We ran r2SCAN+rVV10 on Fd-3m YPt2(110) on I4/mmm Rb2CaH4(001) (remark: this method failed a lab check: work of separation) and found that its ideal work of separation (W_sep) is 1.31 J/m^2.
When Ag6PtF12 in R-3 is calculated with r²SCAN, the mean net atomic charge of Ag from Bader analysis is 0.98 e, the mean net atomic charge of Pt from Bader analysis is 1.99 e and the mean net atomic charge of F from Bader analysis is -0.66 e.
When holes in GeS in P21/m is calculated with HSE06+SOC, the S (900 K, doping 1e+18 cm⁻³) is 107 μV/K, the S (900 K, doping 1e+19 cm⁻³) is 333 μV/K, the S (900 K, doping 1e+20 cm⁻³) is 192 μV/K and the S (900 K, doping 1e+21 cm⁻³) is 122 μV/K.
When Rb2Ba2IrO6 in C2/m is calculated with r²SCAN, the b-axis hole effective mass is 3.5 m_0, the effective hole mass along a direction 8° from the a axis is 6.2 m_0 and the hole mass 8° off the ab-plane normal is 28 m_0.
When S substituting for Br in CsNb4Br11 in Pmma (site 4j at 0.09 0.5 0.22) is calculated with r2SCAN+rVV10 with HSE06 band edges, the trap level Et − Ev (+/0) is 0.05 eV, the trap depth Ec − Et (+/0) is 1.04 eV, the trap level Et − Ev (0/−) is 0.88 eV and the trap depth Ec − Et (0/−) is 0.21 eV.
When LaYTe6 in Amm2 is calculated with r2SCAN+rVV10, the shortest Te–Te bond length is 3.09 Å, the first-neighbor distance r(Y–Te) is 3.21 Å and the first-neighbor distance r(La–Te) is 3.24 Å.
When n-type carriers in AgAlGeS4 in I-4 is calculated with r2SCAN+SOC, the S (900 K, doping 1e+18 cm⁻³) is -782 μV/K, the S (900 K, doping 1e+19 cm⁻³) is -583 μV/K, the S (900 K, doping 1e+20 cm⁻³) is -385 μV/K and the S (900 K, doping 1e+21 cm⁻³) is -187 μV/K.
When ErMn2O5 in Pbam is calculated with r2SCAN+U, the Weiss temperature neglecting the 4f magnetic moments is 19 K.
When n-type carriers in AgIn3As2S2 in P-4m2 is calculated with r2SCAN+SOC (remark: The undoped crystal's own electrons and holes change the coefficient by 10 μV/K or more up to 10¹⁸ per cm³ at 600 K and up to 10¹⁹ at 900 K, and the second set's often at heavier doping and lower temperature too. Those values hang on the gap, and on giving electrons and holes the same relaxation time. r2SCAN usually makes a gap too narrow), the S (300 K, doping 1e+18 cm⁻³) is -129 μV/K and the S (300 K, doping 1e+19 cm⁻³) is -47 μV/K.
When CsRb3K4Br8 in R-3m is calculated with r2SCAN+rVV10 shifted to the HSE06 gap, the direct-transition absorption onset at α = 1 × 10⁴ cm⁻¹ is 5.57 eV, the calculated absorption onset relative to the band gap is 0.02 eV, the direct-transition absorption onset at α = 10 × 10⁴ cm⁻¹ is 6.36 eV, the optical absorption coefficient for vertical transitions at a wavelength of 589 nm is 0.00 per μm and the η_max of an ideal 0.5 μm thick solar cell (direct transitions only) is 0.0 %.
When O substituting for As in BeZnSn2As4 in I-4 (in the growth that favours it most) is calculated with r2SCAN with HSE06 band edges (remark: further charges may be stable), the formation energy for EF in the middle of the band gap is 3.79 eV.
When Sr2Cu2SeSF2 in P4mm is calculated with r²SCAN, the average volume per atom is 17.5 Å3/atom.
When Mg2CuAu4Sn in R-3m is calculated with r²SCAN, the ⟨V_Bader⟩(Mg) is 5.6 Å³, the ⟨V_Bader⟩(Cu) is 12.2 Å³, the ⟨V_Bader⟩(Au) is 24.3 Å³ and the ⟨V_Bader⟩(Sn) is 19.9 Å³.
When C4H18N2O9P2Zn in P-1 is calculated with r2SCAN+rVV10, the distance to the convex hull is 63 meV atom⁻¹, the cohesive energy Ec is 4.21 eV/atom and the density is 1.98 g/cm^3.
When Hg4S3Te in P3m1 is calculated with Stillinger-Weber (force field), the lowest ω_opt(Γ) (< 0 if imaginary) is 31.49 cm^-1.
When HoTm2YN4 in P2/m is calculated with r²SCAN, the hole mass 3° off the ab-plane normal is 0.49 m_0 and the effective hole mass at right angles to that direction is 0.48 m_0.
When Ti4CuZn in P4/mmm is calculated with r²SCAN, the second-order elastic constant C11 is 205 GPa, the second-order elastic constant C12 is 62.0 GPa, the second-order elastic constant C13 is 117 GPa, the second-order elastic constant C33 is 154 GPa, the second-order elastic constant C44 is 112 GPa and the second-order elastic constant C66 is 49.0 GPa.
When Pb3Cl4Br2 in P-3m1 is calculated with rev-vdW-DF2, the average volume per atom is 30.0 Å3/atom.
When Ba14Au6N3 in P3m1 is calculated with r²SCAN, the resistivity × MFP, worst axis is 81.8 ×10⁻¹⁶ Ω m².
We ran r2SCAN+U on NiCO3 (nickelous carbonate) in Pnma and found that its Ni 3d electron count per atom (filled states) is 8.2, its normalized first moment of the occupied Ni 3d projected density of states about the VBM is -2.80 eV, its C 2p electron count per atom (filled states) is 1.4, its normalized first moment of the occupied C 2p projected density of states about the VBM is -6.83 eV, its O 2p electron count per atom (filled states) is 4.8 and its normalized first moment of the occupied O 2p projected density of states about the VBM is -3.97 eV.
We ran r²SCAN on K3ScF6 in P21/c and found that its formation energy is -3.57 eV/atom.
When Ba2SrSi6O12N2 in P-3 is calculated with r²SCAN, the Ba RMS displacement per axis at 0 K is 0.039 Å, the Sr RMS displacement per axis at 0 K is 0.043 Å, the Si RMS displacement per axis at 0 K is 0.041 Å, the O RMS displacement per axis at 0 K is 0.058 Å and the N RMS displacement per axis at 0 K is 0.052 Å.
When Cs3Ag2PuBr9 in P-3m1 is calculated with r2SCAN+rVV10, the unsigned on-site spin magnetic moment (Pu, w/ SOC) is 4.12 μB.
When HoAl3(BO3)4 (holmium aluminium borate) in R32 is calculated with r²SCAN, the largest linear electro-optic coefficient is 1.38 pm/V, the max. electro-optic FOM (n³r) is 7.76 pm/V and the max. EO figure of merit n³r/εr (εr parallel to the field) is 0.80 pm/V.